* BaLaPdSe3 (space group Cmcm): r2SCAN+rVV10 formation energy per atom -1.8 eV per atom
* Na2ErScTe4 (space group P2/m): HSE06 hybrid DFT (remark: 4f levels left out) theoretical Eg^dir 1.57 eV, theoretical Eg^SOC 1.27 eV, theoretical direct band gap with SOC 1.27 eV
* Au6Mn5 (space group No. 71), at a pressure of 16 GPa: DFT (PBEsol) unit cell dimension a 4.184 angstrom, lattice constant b 6.251 angstrom, c 12.23 angstrom, ρ_calc 15.12 g/cm³, mean NN distance 2.579 angstrom, shortest Au–neighbor distance in the first coordination shell 2.521 angstrom
* RhCu2Zn3 (space group No. 123): r2SCAN meta-GGA formation energy per atom -0.2 eV per atom
* Ca2CoSi2 (space group C2/m): r2SCAN meta-GGA principal component of the electric field gradient at the cobalt site -5.11 ×10²¹ V/m², cobalt electric field gradient (EFG) asymmetry parameter 0.32, absolute value of eQV_zz/h at the cobalt nucleus 51.9 MHz, highest pure quadrupole resonance frequency of cobalt 11.0 MHz
* CoGaAl2 (space group Cmcm): HSE06 hybrid DFT formation energy per atom -0.2 eV per atom
* PbGe2Si5 (space group No. 121): DFT (PBEsol) (remark: without LO-TO splitting) highest Γ-point phonon frequency 481 cm⁻¹
* Sc4SbTeSe2 (space group No. 10): r2SCAN meta-GGA real part of the dielectric constant at a wavelength of 633 nm 1.6, Im(ε) at 633 nm 7.5
* Cs2CdSe2 (space group No. 72): HSE06 hybrid DFT theoretical Eg^dir 3.01 eV, theoretical Eg^SOC 2.87 eV
* Cs2ZnGe3S8 (space group No. 14): PBE+D3 (remark: it relaxed far from the starting structure) formation energy per atom -0.8 eV per atom
* Na3In(PO4)2 (space group No. 12), p-type conduction: HSE06 + spin-orbit coupling Seebeck coefficient S at T = 600 K and doping concentration 1e+18 cm⁻³ 706 μV/K, Seebeck coefficient S at T = 600 K and doping concentration 1e+19 cm⁻³ 508 μV/K, Seebeck coefficient S at T = 600 K and doping concentration 1e+20 cm⁻³ 313 μV/K, Seebeck coefficient S at T = 600 K and doping concentration 1e+21 cm⁻³ 139 μV/K
* ScRu3C (space group Pm-3m): r2SCAN meta-GGA real part of the dielectric constant at a wavelength of 633 nm 18, Im(ε) at 633 nm 14